| crystal | space group | case | functional | result |
|---|---|---|---|---|
| Ca2 Se4 Zr1 | Pbam | at a temperature of 300 K | r2SCAN+rVV10 | median speed (heat carriers along the best direction) 1.8 km/s; median lifetime (heat carriers along the best direction) 3.6 ps |
| B1 Rb1 S3 | P21/c | at a temperature of 300 K | r²SCAN | median speed (heat carriers along the best direction) 1.8 km/s; median lifetime (heat carriers along the best direction) 1.9 ps |
| Pb2CdO2Br2 | C2/m | at 600 K | r2SCAN+rVV10 | median speed (heat carriers along the best direction) 1.3 km/s; median lifetime (heat carriers along the best direction) 4.5 ps |
| Cs2 Ni3 Se4 | Fmmm | at a temperature of 300 K | r2SCAN+rVV10 | median speed (heat carriers along the worst direction) 1.1 km/s; median lifetime (heat carriers along the worst direction) 26 ps |
| botallackite (Cu2(OH)3Cl) | - | at a temperature of 300 K | r2SCAN+rVV10 | median speed (heat carriers) 2.6 km/s; median lifetime (heat carriers) 7.3 ps |
| RbBe2PH2 | Cmcm | at 300 K | r²SCAN | median speed (heat carriers along the worst direction) 2.0 km/s; median lifetime (heat carriers along the worst direction) 22 ps |
| Sr2Cu(BO3)2 | C2/m | at 300 K | r²SCAN | median speed (heat carriers along the best direction) 2.6 km/s; median lifetime (heat carriers along the best direction) 2.0 ps |
| S1 Se1 Si1 | Cmmm | at a temperature of 600 K | r2SCAN+rVV10 | median speed (heat carriers along the worst direction) 1.1 km/s; median lifetime (heat carriers along the worst direction) 3.9 ps |
| PbFCl-type BiOBr | - | at a temperature of 300 K | r2SCAN+rVV10 | median speed (heat carriers along the best direction) 1.7 km/s; median lifetime (heat carriers along the best direction) 11 ps |
| insoluble anhydrite (CaSO4) | - | at a temperature of 600 K | r²SCAN | median speed (heat carriers) 3.3 km/s |
| Cd1 Ce2 O2 Se2 | P42/nmc | at a temperature of 600 K | r²SCAN | median speed (heat carriers along the worst direction) 1.9 km/s; median lifetime (heat carriers along the worst direction) 27 ps |
| Fe2 S1 Se1 | P4mm | at a temperature of 600 K | r2SCAN+rVV10 | median speed (heat carriers along the worst direction) 1.2 km/s; median lifetime (heat carriers along the worst direction) 19 ps |